Calculated properties

1. triclinic CsFeSbF₆ (space group P1): r2SCAN+U valence-band separation E_v1 − E_v2 within the VBM spin channel 1.47 eV, depth of the opposite-spin valence-band top below the VBM 1.31 eV
2. monoclinic Ca₂NiAsO₆ (space group P2₁/m): r2SCAN+U valence-band separation E_v1 − E_v2 within the VBM spin channel 0.00 eV
3. monoclinic Nd₅Tc₂O₁₂ (space group C2/m): r2SCAN valence-band separation E_v1 − E_v2 within the VBM spin channel 0.00 eV
4. Ga2UBr8 (space group C2/m): r2SCAN+rVV10 valence-band separation E_v1 − E_v2 within the VBM spin channel 0.03 eV, depth of the opposite-spin valence-band top below the VBM 0.40 eV
5. orthorhombic SrMn₂S₄ (space group Fdd2): r2SCAN valence-band separation E_v1 − E_v2 within the VBM spin channel 0.11 eV
6. NiInCr4S8 (space group F-43m): r2SCAN valence-band separation E_v1 − E_v2 within the VBM spin channel 0.00 eV
7. monoclinic Li₃Mg₂RuO₆ (space group C2/m): r2SCAN valence-band separation E_v1 − E_v2 within the VBM spin channel 0.18 eV
8. AgMn2InTe4 (space group I-42m): r2SCAN+rVV10 valence-band separation E_v1 − E_v2 within the VBM spin channel 0.00 eV
9. rhombohedral Rb₄BiPu₃Se₈ (space group R3̄m): r2SCAN+rVV10 valence-band separation E_v1 − E_v2 within the VBM spin channel 0.00 eV, depth of the opposite-spin valence-band top below the VBM 1.12 eV
10. trigonal SmCrTeO₆ (space group P3̄1c): r2SCAN+U valence-band separation E_v1 − E_v2 within the VBM spin channel 0.00 eV
11. triclinic C₁₀H₂₄Cl₃CuN (space group P1̄): r2SCAN+rVV10 valence-band separation E_v1 − E_v2 within the VBM spin channel 0.14 eV, depth of the opposite-spin valence-band top below the VBM 0.55 eV
12. Sr2GdRuO6 (space group I4/m): r2SCAN valence-band separation E_v1 − E_v2 within the VBM spin channel 0.25 eV